First-principles data

According to rev-vdW-DF2, Eu2O6S [C2/c] has a spin moment of Eu of 6.04 μB and a spin moment of O of 0.25 μB.